First-principles data

Formula & Space group & Functional & Remark & Result \\
\hline
SnGe$_5$Si & No. 17 & r²SCAN & - & mass per unit volume 5.06 g/cm³; energy relative to competing phases 27 meV/atom; cohesive energy (E$_{coh}$) 3.88 eV/atom \\
a-Pb$_{7.2}$O$_{62.3}$Bi$_{3.7}$Al$_{8.3}$Si$_{18.6}$ & - & r2SCAN+rVV10 & a learned potential made the glass & dens. 4.47 g/cm³ \\
Cs$_6$OCl$_4$ & No. 167 & r2SCAN+rVV10 & - & highest phonon frequency ω$_{max}$ 263 cm⁻¹; highest zone-centre LO frequency 263 cm⁻¹; average phonon frequency 92 cm⁻¹; Debye characteristic temperature from the first moment of the phonon spectrum 176 K; largest gap in the phonon spectrum 45 cm⁻¹; vibrational zero-point energy 17.1 meV/atom \\
RhV$_2$Se$_4$ & No. 12 & r²SCAN & - & K$_0$ 79 GPa \\